Simulation summary

We ran r2SCAN meta-GGA on orthorhombic Ba2Pt5Ge4 (Cmce) and found that its volume of the conventional unit cell is 935.9 Å³ and its number of atoms in the cell is 44.

When tetragonal Cu3VO4 (copper(I) vanadate) (I-42m) is calculated with GGA-PBE, the unit cell volume (Z = 2) is 190.1 Å³ and the volume per atom is 11.88 Å³.

When tetragonal BaSr2LaIn4 (I4/mmm) is calculated with HSEsol, the unit cell volume (32 atoms) is 1053 Å³.

We ran HSE06 hybrid DFT on cubic ZnBe3Te4 (P-43m) and found that its unit cell volume (8 atoms) is 191.6 Å³ and its volume per atom is 23.95 Å³.